Task: estimate the HSE06 result for YTaO4 [Cmc21].
Answer: volume of the unit cell (24 atoms) 316.1 Å³